Simulation summary

According to rVV10, C₁₀O₁₀Re₂ (No. 15) has a CBM effective mass of 2.29 mₑ. At the r²SCAN level, PdAs₂ (No. 15) shows a bandgap (r2SCAN, SOC not included) of 0.53 eV. According to r2SCAN+U, DyCu₃Mn₄O₁₂ (No. 204) has a shear modulus G of 109 GPa, a Young's modulus (Y) of 281 GPa, a Poisson's ratio of 0.29, a ρ_calc of 6.66 g/cc, a K of 222 GPa and an AU of 0.01. According to GW (G0W0 from r2SCAN), rhombohedral B₄C has a calculated band-gap energy of 2.6 eV. Experiment gives it a band gap of 2.09 eV (boron carbide, exact stoichiometry not stated; later revised value). At the SevenNet-0+D3(BJ) (machine-learned potential) level, As₄SO₇ (No. 2) (pressurized to 3 GPa) shows a cell volume per atom of 14 Å3/atom. At the PBEsol level, Sc₂S₃ (No. 15) shows an enthalpy of formation of -2.0 eV atom⁻¹. Measurements on Sc2S3 (Fddd) find a formation enthalpy of -1171.5 kJ/mol (298 K). At the r²SCAN level, CuAl2-type FeSn₂ (T = 600 K) shows a Λ_median of heat-carrying phonons of 17 nm, a median group velocity of heat-carrying phonons of 2.4 km s⁻¹ and a median τ of heat-carrying phonons of 6.5 ps. According to r²SCAN, B on Si's site next to interstitial H in beta-Si3N4 (P63/m) has a metastable transition level ε(0/1-) measured from the VBM of 4.33 eV and a metastable transition level ε(1-/2-) measured from the VBM of 2.50 eV.